First-principles data

PBEsol+DMFT gives CoSeS (space group Pmn21) (remark: doubtful: the result may owe much to the strain of another method's geometry) an electronic specific heat coefficient of 18.633 mJ/(mol K²).

PBEsol+DMFT predicts that CrFeSi2 (space group Fm-3m, #225) has an electronic specific heat coefficient of 18.208 mJ/(mol K²).

PBEsol+DMFT gives the (100) surface plane of LaNiAs2 (space group P4/nmm, #129) (film thickness 5.9 Å) an electronic specific heat coefficient of 15.360 mJ/(mol K²).

PBEsol+DMFT predicts that VReFe4 (space group F-43m, #216) has an electronic specific heat coefficient of 76.86 mJ/(mol K²).

PBEsol+DMFT predicts that V4RhAu3 (space group I4/mmm, #139) has an electronic specific heat coefficient of 33.264 mJ/(mol K²).

PBEsol+DMFT gives tetragonal Fe2B (space group I4/mcm, #140) (pressure: 8 GPa) an electronic specific heat coefficient of 39.18 mJ/(mol K²). Measurements on Fe2B (I4/mcm) at ambient pressure find a Sommerfeld coefficient of 10.641 mJ/(mol K²).

PBEsol+DMFT gives Y3Ni2Hg3 (space group P-62m, #189) an electronic specific heat coefficient of 12.680 mJ/(mol K²).

PBEsol+DMFT gives Al4NbC5 (space group I4/m, #87) an electronic specific heat coefficient of 13.56 mJ/(mol K²).